DFT results

C7H18N2O6 [P2_1, #4] by r2SCAN+rVV10 -> linear pressure coefficient of Eg -49.5 meV/GPa, theoretical volume deformation potential of the band gap aV 0.90 eV, theoretical direct band gap deformation potential ∂Eg,dir/∂ln V 0.68 eV, bulk modulus B 18.1 GPa
Co(H3PO4)2(H2PO4)2 [P-1, #2] by r2SCAN+U+rVV10 and HSE06 -> strongest IR peak position 2391 1/cm, intensity of the strongest infrared line 10137 km/mol, infrared intensity sum 41853 km/mol, maximum polar-mode LO frequency ωLO 3485 1/cm
KBiP4O12 [P2_1/c, #14] by r²SCAN -> linear pressure coefficient of Eg 72.3 meV/GPa, theoretical volume deformation potential of the band gap aV -3.89 eV, theoretical direct band gap deformation potential ∂Eg,dir/∂ln V -3.91 eV, bulk modulus B 53.8 GPa
C13H8N2OTe [C2, #5] by r2SCAN+rVV10 shifted to the HSE06 gap -> theoretical absorption threshold measured from the band-gap energy 0.08 eV, direct absorption edge (α = 10 μm⁻¹) 2.35 eV, direct optical absorption coefficient α at λ = 589 nm 1.6 per μm, limiting efficiency of a 0.5-micrometre-thick solar cell based on the direct absorption spectrum 20.3 %
TlAg2RhF8 [P2/m, #10] by r²SCAN -> electron occupation of the 6s subshell per thallium atom 0.8, occupied Tl 6s band center relative to the valence band maximum -6.63 eV, electron occupation of the 6p subshell per thallium atom 0.5, occupied Tl 6p band center relative to the valence band maximum -5.55 eV, electron occupation of the 4d subshell per silver atom 9.9, occupied Ag 4d band center relative to the valence band maximum -1.30 eV
NaTaO3/KTaO3 on NaTaO3(001) by a dielectric-dependent hybrid + spin-orbit coupling -> valence band offset of NaTaO3 with respect to KTaO3 -0.109 eV, theoretical Eg(NaTaO3) 4.48 eV, theoretical Eg(KTaO3) 3.87 eV
CuMnZrS4 [Imma], at 300 K by r²SCAN (remark: metallic, and in good metals electrons carry most of the heat; the lattice part leaves out scattering by electrons, so may be too high) -> lattice thermal conductivity κL in the a direction 3.6 W/m-K, κL,b 3.0 W/m-K, c-axis phonon thermal conductivity kph 2.5 W/m-K
Ba3Hf3As5P [Cm, #8] by r2SCAN+rVV10 -> enthalpy of formation -1.30 eV atom⁻¹
Sr2NBr [R-3m], holes by r2SCAN + spin-orbit coupling (remark: The holes are so heavy that they may hop rather than move in bands, which the calculation assumes) -> Seebeck coefficient S at T = 300 K and doping concentration 1e+18 cm⁻³ 869 uV/K, Seebeck coefficient S at T = 300 K and doping concentration 1e+19 cm⁻³ 671 uV/K, Seebeck coefficient S at T = 300 K and doping concentration 1e+20 cm⁻³ 474 uV/K, Seebeck coefficient S at T = 300 K and doping concentration 1e+21 cm⁻³ 282 uV/K
Pd2CuZn [P4/mmm, #123] by r²SCAN -> abs. cross section per particle volume (small sphere in water, 400–700 nm) 20 μm²/μm³, abs. cross section per particle volume (small sphere in water, 700–1350 nm) 5.0 μm²/μm³
LiBa3Zr5Ta3O21 [Cmc2_1, #36], (201)-oriented surface by r²SCAN -> surface energy per unit area 1.21 J/m2
Ba2PdAu [P4/mmm] by r²SCAN -> average partial charge on barium by Bader partitioning 1.20 e, average partial charge on palladium by Bader partitioning -1.25 e, average partial charge on gold by Bader partitioning -1.15 e
Ba2AlSbSe5 [Cmc2_1, #36], Al vacancy by HSE06 -> trap level Et − Ev (−1/−3) 0.77 eV, trap depth Ec − Et (−1/−3) 1.15 eV
Ba3InS4Cl [I4/mcm, #140] by rVV10 -> enthalpy of formation -1.93 eV atom⁻¹
tetragonal MnCuAs by GGA-PBEsol -> ħω_p for each spin channel 1.9 eV, single-spin density of states at the Fermi energy 0.15 per eV per atom, λep in each spin channel 0.24, transport e-ph coupling strength for each spin direction 0.24
Rb3Cm(PO4)2 [P-3m1] by r²SCAN -> Cm spin moment magnitude (with SOC) 6.23 μ_B